{"compound": "Se4N4", "space_group": "C2/c", "method": "r2SCAN+rVV10", "net moment [μB/formula unit]": 0.00}
{"compound": "Mn2Sc2N3Cl3", "space_group": "P-6m2", "method": "HSEsol", "remark": "another spin order may be lower", "total spin moment [μB/formula unit]": 7.23}
{"compound": "BeSiP2", "space_group": "I-42d", "method": "LAK", "total spin moment per formula unit [μB]": 0.00}
{"compound": "RbNaMn2O4", "space_group": "C2/m", "method": "r2SCAN+U+rVV10", "magnetic moment [μB per formula unit]": 0.00}
{"compound": "Mo7FeBa24O48", "space_group": "P1", "method": "r2SCAN", "remark": "the magnetic order is undecided", "total spin moment [μB/formula unit]": 4.0}
{"compound": "CoMn2SiO4", "space_group": "Cm", "method": "r2SCAN+U", "total spin moment [μB/formula unit]": 0.00}
{"compound": "NiCo2Ti", "space_group": "I-4m2", "method": "r2SCAN", "remark": "doubtful; another spin order may be lower", "magnetic moment [μB per formula unit]": 2.38}
{"compound": "Cd2CuCs3Br9", "space_group": "P-3m1", "method": "r2SCAN+rVV10", "magnetic moment per formula unit [μB]": 0.00}
{"compound": "La4CTe", "space_group": "C2/c", "method": "r2SCAN", "net moment per formula unit [μB]": 0.95}
{"compound": "Sr6AlFeO2", "space_group": "Fm-3m", "method": "WC", "remark": "another spin order may be lower", "magnetic moment [μB per formula unit]": 1.9}
{"compound": "YC4", "space_group": "Cmcm", "method": "r2SCAN", "total magnetic moment per formula unit [μ_B]": 0.00}
{"compound": "CsMoO2F3", "space_group": "Imm2", "method": "r2SCAN+rVV10", "total spin moment per formula unit [μB]": 0.00}
{"compound": "WCa3O6", "space_group": "R-3", "method": "r2SCAN+U", "total magnetic moment per formula unit [μB]": 0.00}
{"compound": "Ga2MgY2", "space_group": "P4/mbm", "method": "rev-vdW-DF2", "total magnetic moment [μB/formula unit]": 0.00}
{"compound": "GeVCSn", "space_group": "P3m1", "method": "AM05", "remark": "not the ground state", "net moment [μB/formula unit]": 1.31}
{"compound": "CuCrSe4", "space_group": "P2/m", "method": "LDA", "magnetic moment [μB/formula unit]": 0.00}
{"compound": "CoZr2S4", "space_group": "Cm", "method": "r2SCAN", "magnetic moment [μB/formula unit]": 1.00}
{"compound": "Hg2Ta3Se6", "space_group": "P3m1", "method": "r2SCAN+rVV10", "remark": "the magnetic order is undecided", "net moment per formula unit [μB]": 1.66}
{"compound": "Yb5Si3", "space_group": "P63/mcm", "method": "r2SCAN", "remark": "the magnetic order is undecided", "net moment [μB/formula unit]": 1.40}
{"compound": "Co3FeS8", "space_group": "R-3", "method": "PBE", "magnetic moment per formula unit [μB]": 2.95}
{"compound": "Mn4CaSrP4", "space_group": "Cmmm", "method": "r2SCAN", "remark": "doubtful: it relaxed to a cell whose proportions differ from the given one's by over 8%; another spin order may be lower", "total magnetic moment [μB/formula unit]": 8.10}
{"compound": "ZnBa2F6", "space_group": "I4/mmm", "method": "HSE06", "magnetic moment [μB per formula unit]": 0.00}
{"compound": "Mn2IBrCl2", "space_group": "R3m", "method": "r2SCAN+U+rVV10", "net moment [μB/formula unit]": 0.00}
{"compound": "Tc3Zr2Si", "space_group": "P63/mmc", "method": "r2SCAN", "magnetic moment [μB per formula unit]": 0.00}
{"compound": "TiBe2Sr2O6", "space_group": "R-3m", "method": "r2SCAN", "magnetic moment per formula unit [μB]": 0.00}
{"compound": "IrLaSbO", "space_group": "P4/nmm", "method": "r2SCAN", "total spin moment per formula unit [μB]": 0.00}
{"compound": "Sn2Ti", "space_group": "P4/mmm", "method": "r2SCAN", "magnetic moment [μB/formula unit]": 0.00}
{"compound": "WTiV2O8", "space_group": "Pm", "method": "PBE", "remark": "another spin order may be lower", "magnetic moment [μB per formula unit]": 3.28}
{"compound": "Ge5B2O7Te6", "space_group": "C2", "method": "PBE", "magnetic moment [μB/formula unit]": 0.00}
{"compound": "Sn2AlCuP4", "space_group": "I-4", "method": "r2SCAN+rVV10", "magnetic moment [μB/formula unit]": 0.00}
{"compound": "CsCl-type CoHf", "method": "LAK", "net moment per formula unit [μB]": 0.97}
{"compound": "TaNiIr2", "space_group": "P4/mmm", "method": "r2SCAN", "net magnetic moment [μB per formula unit]": 0.00}